When Al$_{2}$CS (R-3m) is calculated with HSE06, the calculated band-gap energy is 0.72 eV.

When Ca3CuIrO6 (C2/c) is calculated with r2SCAN, the E$_{hull}$ is 38 meV atom⁻¹, the atomization energy per atom is 5.27 eV per atom, the calculated density is 5.81 g/cm³, the ΔE$_{f}$ with SOC is -2.160 eV per atom and the binding energy per atom relative to free atoms (SOC included) is 5.21 eV per atom.

When intermetallic LaLuNi$_{2}$Al$_{4}$ (Amm2) is calculated with r2SCAN, the average interband ε₂ between 800 and 2500 nm is 29.

We ran r2SCAN+U on the calcium tantalum molybdenum oxide Ca$_{2}$TaMoO$_{6}$ (P2$_{1}$/c) (at 300 kelvin) and found that its a-axis lattice thermal conductivity of a single 100 nm grain is 4.4 W/(m K), its single-grain lattice thermal conductivity κ$_{l}$ (b axis, 100 nm grain) is 4.2 W/(m K) and its κ$_{L}$ ∥ c (within one 100 nm grain) is 4.3 W/(m K).